{"formula": "low clinoenstatite MgSiO3", "xc": "r2SCAN meta-GGA", "unit-cell volume [Å³]": 415.2, "number of formula units Z": 8, "volume per atom [Å³]": 10.38}
{"formula": "GaCl3", "sg": "C2/m", "xc": "r²SCAN+rVV10", "unit cell volume (Z = 4) [Å³]": 454.7}